Simulation summary

r2SCAN+rVV10 run on Ge2S3 [R-3] finished: lowest optical phonon frequency at Γ (imaginary shown as negative) = 89.26 cm⁻¹
r2SCAN+rVV10 run on HfZrS2Te2 [P3m1] finished: lowest optical phonon frequency at Γ (imaginary shown as negative) = 16.87 cm⁻¹
GGA-PBEsol run on Ni2CuIn [I4/mmm] finished: lowest optical phonon frequency at Γ (imaginary shown as negative) = 148.6 cm⁻¹, ab-plane electron-phonon resistivity at room temperature = 6.164 μΩ cm, phonon-limited resistivity along the c axis at room temperature = 2.851 μΩ cm, electron-phonon coupling constant λ = 0.128, electron MFP at room temperature = 23.10 nm
GGA-PBEsol run on CaMnSn [P4/nmm], on the lattice of CaRhSn finished: lowest optical phonon frequency at Γ (imaginary shown as negative) = 65.12 cm⁻¹
HSE06 hybrid DFT run on Zn4SeSPo2 [I-4], +2% uniaxial strain along [110] finished: lowest optical phonon frequency at Γ (imaginary shown as negative) = 52.77 cm⁻¹
HSE12s run on Co2AlSi2 [P-3m1], +1.5% biaxial strain in the (10-10) plane, other dimensions held finished: lowest optical phonon frequency at Γ (imaginary shown as negative) = 221.6 cm⁻¹
PET-OMAD-S (machine-learned potential) run on Y3PdZn2 [P-3m1] finished: lowest optical phonon frequency at Γ (imaginary shown as negative) = 58.96 cm⁻¹
DFT-LDA run on In2Te5 [C2/m] finished: lowest optical phonon frequency at Γ (imaginary shown as negative) = 33.73 cm⁻¹
r2SCAN meta-GGA run on CsMg4PAs2 [P4/mmm], at 1.5 GPa finished: lowest optical phonon frequency at Γ (imaginary shown as negative) = 51.52 cm⁻¹, average high-frequency dielectric constant = 6.363, n_avg (long-wavelength limit, mean over directions) = 2.522
GGA-PBEsol run on RhNi2Ag3 [P4/mmm] finished: lowest optical phonon frequency at Γ (imaginary shown as negative) = 73.07 cm⁻¹
HSE06 hybrid DFT run on Zr2CoIr3In2 [C222] finished: lowest optical phonon frequency at Γ (imaginary shown as negative) = 62.70 cm⁻¹
GGA-PBEsol run on α-PbO2 finished: lowest optical phonon frequency at Γ (imaginary shown as negative) = 77.73 cm⁻¹
PET-OMAD-S (machine-learned potential) run on PbSi5 [C2/m], -1.2% biaxial strain in the (001) plane finished: lowest optical phonon frequency at Γ (imaginary shown as negative) = 39.96 cm⁻¹
r2SCAN meta-GGA run on wolframite-type ScNbO4, +1% uniaxial strain along [001] finished: lowest optical phonon frequency at Γ (imaginary shown as negative) = 137.9 cm⁻¹, average high-frequency dielectric constant = 4.990, n_avg (long-wavelength limit, mean over directions) = 2.234
BEEF-vdW run on TiRhAl2 [P-6m2] finished: lowest optical phonon frequency at Γ (imaginary shown as negative) = 128.1 cm⁻¹
DFT-LDA run on Sr4Zn [Pm-3m] finished: lowest optical phonon frequency at Γ (imaginary shown as negative) = 37.55 cm⁻¹
GGA-PBEsol run on CsAgSnCl6 [P312], +6.75% shear strain between [11-20] and [1-100] finished: lowest optical phonon frequency at Γ (imaginary shown as negative) = 21.58 cm⁻¹, average high-frequency dielectric constant = 2.865, n_avg (long-wavelength limit, mean over directions) = 1.692
DFT-LDA run on IrSb2 [Fm-3m] finished: lowest optical phonon frequency at Γ (imaginary shown as negative) = 147.4 cm⁻¹
HSEsol run on LiB [P63/mmc] finished: lowest optical phonon frequency at Γ (imaginary shown as negative) = 102.5 cm⁻¹
HSE06 hybrid DFT run on In2AlNSb2 [P3m1] finished: lowest optical phonon frequency at Γ (imaginary shown as negative) = 31.07 cm⁻¹
r2SCAN meta-GGA run on Ba3Ga2O6 [I4/mmm], on the lattice of Sr3Ga2O6 finished: lowest optical phonon frequency at Γ (imaginary shown as negative) = 68.54 cm⁻¹
AM05 run on MnCo2Ge [Fm-3m] finished: lowest optical phonon frequency at Γ (imaginary shown as negative) = 227.1 cm⁻¹
optB88-vdW run on hexagonal-diamond Ge, -1% uniaxial strain along [1-100] finished: lowest optical phonon frequency at Γ (imaginary shown as negative) = 48.39 cm⁻¹
GGA-PBEsol run on CaAuZn2Ge [I4mm] finished: lowest optical phonon frequency at Γ (imaginary shown as negative) = 64.76 cm⁻¹
r2SCAN meta-GGA run on wurtzite-derived Zn2PN3, +1% uniaxial strain along [100] finished: lowest optical phonon frequency at Γ (imaginary shown as negative) = 130.6 cm⁻¹, average high-frequency dielectric constant = 5.026, n_avg (long-wavelength limit, mean over directions) = 2.242
SevenNet-0 (machine-learned potential) run on Ga3Al2As2Sb3 [R3m] finished: lowest optical phonon frequency at Γ (imaginary shown as negative) = 32.02 cm⁻¹
PET-MAD-S 1.6 (machine-learned potential) run on Ga5P2AsSb2 [R3m] finished: lowest optical phonon frequency at Γ (imaginary shown as negative) = 39.65 cm⁻¹, κ_l,avg (300 K) = 18.95 W m⁻¹ K⁻¹, 300 K lattice thermal conductivity (LTC) transverse to the c axis = 22.04 W m⁻¹ K⁻¹, κ_L along the c axis at room temperature = 12.75 W m⁻¹ K⁻¹, κ_l,avg (300 K, no isotope scattering) = 19.36 W m⁻¹ K⁻¹
r2SCAN meta-GGA run on Pd3Cu2Ge [Cmmm], -2% uniaxial strain along [010] finished: lowest optical phonon frequency at Γ (imaginary shown as negative) = 88.29 cm⁻¹
r2SCAN meta-GGA run on InBN2 [R3m] finished: lowest optical phonon frequency at Γ (imaginary shown as negative) = 82.68 cm⁻¹
GGA-PBEsol run on MgAgZn2 [Cmmm] finished: lowest optical phonon frequency at Γ (imaginary shown as negative) = 36.61 cm⁻¹
HSE06 hybrid DFT run on RbLiMg3O4 [Cm] finished: lowest optical phonon frequency at Γ (imaginary shown as negative) = 98.98 cm⁻¹
PET-OMAD-S (machine-learned potential) run on YCuSn [P63mc] finished: lowest optical phonon frequency at Γ (imaginary shown as negative) = 102.0 cm⁻¹